phonons alone in r2SCAN, at 300 K predicts that Ga₅Cu₃Y₂ [P4mm, #99] has an electron mean free path λ at 300 K (r2SCAN) of 8.5 nm.
phonons alone in r2SCAN, at 300 K predicts that antiperovskite InNd₃N [Pm3̄m, #221] has an electron mean free path λ at 300 K (r2SCAN) of 8.5 nm.
phonons alone in r2SCAN, at 300 K gives ZrSc₂N₃ [C2/m, #12] an electron mean free path λ at 300 K (r2SCAN) of 12.8 nm.
phonons alone in r2SCAN, at 300 K predicts that CoLaSi₃ [I4mm, #107] has an electron mean free path λ at 300 K (r2SCAN) of 7.0 nm.